MnTiTe2 (Pnnm, no. 58) by r2SCAN+rVV10 => D_calc 6.26 g cm⁻³, decomposition energy ΔEd (compound minus competing phases) 33 meV/atom, crystal binding energy relative to isolated atoms 4.01 eV per atom, DOS at the Fermi level 0.21 per eV per atom
α-Al2O3, Hf_Al–N_O pair by HSE06 hybrid DFT => (2+/+) charge transition level above the VBM 1.07 eV, (2+/+) charge transition level below the CBM 7.04 eV, (+/0) charge transition level above the VBM 2.14 eV, (+/0) charge transition level below the CBM 5.97 eV, (0/-) charge transition level above the VBM 7.47 eV, (0/-) charge transition level below the CBM 0.64 eV
BaSe2 (C2/c, no. 15), temperature: 600, bands: hse06, carriers: electrons, doping: 19 by strained cells' levels (r2SCAN, without spin-orbit coupling) => deformation potential constant E1 for electrons 2.3 eV
ThCr2Si2-type BaRu2As2, Ru_As⁰, 25-atom supercell, elemental reference states by r2SCAN meta-GGA => defect formation energy 4.71 eV